DFT results

## Co2MnSn (Fm-3m)
PBE0 results
unit cell volume: 233.1 Å³
number of atoms in the cell: 16